Task: estimate the r²SCAN+U result for triclinic SrCaCuP$_{2}$O$_{8}$ (P-1, triclinic).
Answer: mean combined spin moment of each Cu atom and the polarization it induces 1 μB

Q: What does r²SCAN+rVV10 give for MgSrBaTe3 (Pnma)?
A: The square root of the per-axis mean-square displacement (MSD) of Ba at 0 K is 0.042 Å, the square root of the per-axis mean-square displacement (MSD) of Sr at 0 K is 0.049 Å, the square root of the per-axis mean-square displacement (MSD) of Mg at 0 K is 0.061 Å and the square root of the per-axis mean-square displacement (MSD) of Te at 0 K is 0.042 Å.

Q: What does LDA give for orthorhombic Cd$_{2}$Mg$_{2}$S$_{2}$SeTe (Amm2, orthorhombic) (remark: doubtful: it includes the strain energy of another functional's geometry)?
A: The formation energy per atom is -0.9 eV atom⁻¹.

Q: What does HSE06 + SOC give for electrons in rhombohedral Ta$_{2}$Ba$_{3}$O$_{8}$ (R-3m, rhombohedral)?
A: The maximum S²σ/τ at room temperature is 2.7 ×10¹⁰ W/(m K² s), the maximum S²σ/τ at 600 K is 7.6 ×10¹⁰ W/(m K² s) and the maximum S²σ/τ at 900 K is 14 ×10¹⁰ W/(m K² s).